Compound & Symmetry & Functional & Result \\
\hline
aragonite CaCO$_{3}$ & - & DFT-r2SCAN & unit cell volume (20 atoms) 224.2 Å³ \\
tetragonal ZrNbN$_{2}$ & P4/mmm & DFT-PBEsol & unit cell volume (4 atoms) 44.51 Å³ \\
cubic AgBC$_{4}$N$_{4}$ & P-43m & DFT-PBEsol & unit cell volume 183.7 Å³; number of formula units Z 1; volume per atom 18.37 Å³ \\
trigonal RhTeBr & P3m1 & r2SCAN+rVV10 & volume of the unit cell 75.62 Å³; number of atoms in the cell 3 \\
VWIrAu & Pmmm & vdW-DF-cx & unit-cell volume (4 atoms) 59.24 Å³ \\
orthorhombic Sr$_{2}$Bi$_{4}$Sb & Fmmm & r2SCAN+rVV10 & unit-cell volume 949.8 Å³; number of formula units Z 4 \\
Bi2AsSeS & C2/m & DFT-PBEsol & unit cell volume 517.8 Å³; number of atoms in the cell 20 \\
tetragonal MnFeS$_{2}$ & P-4m2 & vdW-DF-cx & volume of the unit cell 63.48 Å³; number of atoms in the cell 4 \\
antifluorite K$_{2}$O & - & r2SCAN+D3(BJ)-ATM & volume of the conventional unit cell (Z = 4) 252.9 Å³; volume per atom 21.08 Å³ \\
monoclinic Ca$_{3}$C$_{3}$S & P2$_{1}$ & DFT-r2SCAN & conventional cell volume 240.0 Å³; number of formula units Z 2 \\
KLiTaNbO6 & R3 & DFT-PBEsol & unit cell volume (hexagonal axes) 370.7 Å³; number of formula units Z 3 \\
trigonal Co$_{2}$Si$_{3}$ & P-3m1 & DFT-PBEsol & cell volume V 58.01 Å³; number of atoms in the cell 5; volume per atom 11.60 Å³ \\
MoW5Co2 & P-4m2 & SevenNet-0 (machine-learned potential) & cell volume V 119.0 Å³; number of formula units Z 1 \\
FrCs3Br4 & Cmmm & PET-MAD-S 1.6+D3(BJ) (machine-learned potential) & unit cell volume (Z = 2) 776.1 Å³ \\
chalcopyrite ZnGeAs2 & I-42d & DFT-HSE06 & volume of the conventional unit cell (Z = 4) 364.4 Å³; volume per atom 22.78 Å³ \\
Pb2FeCoO6 & Fm-3m & DFT (LDA) & cell volume V 424.1 Å³; number of atoms in the cell 40 \\
tetragonal Ba$_{2}$MgZnN & P4/mmm & DFT-r2SCAN & cell volume V (Z = 1) 137.9 Å³; volume per atom 27.59 Å³ \\
Ag2ZnAlTe4 & C2 & r2SCAN+D4 & unit cell volume (Z = 2) 477.6 Å³ \\
D022 VPd$_{3}$ & - & DFT-r2SCAN & unit cell volume (Z = 2) 115.9 Å³ \\
orthorhombic Ba$_{2}$GdInTe$_{5}$ & Cmc2$_{1}$ & r2SCAN+rVV10 & unit cell volume (36 atoms) 1311 Å³; volume per atom 36.41 Å³ \\
monoclinic Y$_{3}$Ni$_{3}$Ga$_{8}$ & Cm & DFT-PBE & volume of the conventional unit cell 492.8 Å³; number of atoms in the cell 28 \\
orthorhombic SiSe & Pmna & DFT-r2SCAN & cell volume V 222.8 Å³; number of formula units Z 4 \\
cubic Ge$_{6}$SiO$_{8}$ & F-43m & DFT-r2SCAN & cell volume V (60 atoms) 962.5 Å³ \\
tetragonal TlAuTe & P4/nmm & DFT-r2SCAN & unit-cell volume 177.2 Å³; number of formula units Z 2; volume per atom 29.54 Å³ \\
hexagonal LaRhIn & P-62m & r2SCAN+D3(BJ) & unit cell volume 205.6 Å³; number of formula units Z 3 \\
BaSbTe2F & P21/c & r2SCAN+D3(BJ)-ATM & unit-cell volume 640.8 Å³; number of formula units Z 4 \\
Cd2Si2PSb2As & C2 & MACE-MPA-0 (machine-learned potential) & cell volume V 430.9 Å³; number of formula units Z 2; volume per atom 26.93 Å³ \\
orthorhombic V$_{3}$Pd$_{22}$In$_{7}$ & Fmmm & DFT-r2SCAN & conventional cell volume (Z = 8) 4045 Å³; volume per atom 15.80 Å³ \\
trigonal Mg$_{3}$Ta$_{6}$O$_{11}$ & P-3m1 & DFT-r2SCAN & cell volume 236.2 Å³; number of atoms in the cell 20; volume per atom 11.81 Å³ \\
monoclinic Ni$_{5}$PdSe$_{12}$ & C2/m & r2SCAN+rVV10 & conventional cell volume 684.7 Å³; number of formula units Z 2 \\
MoWSe6 & P4mm & DFT-PBE & unit-cell volume 300.9 Å³; number of atoms in the cell 8; volume per atom 37.61 Å³ \\
tetragonal Sc$_{5}$Bi$_{4}$Te & I4/m & DFT-PBEsol & cell volume (20 atoms) 516.8 Å³ \\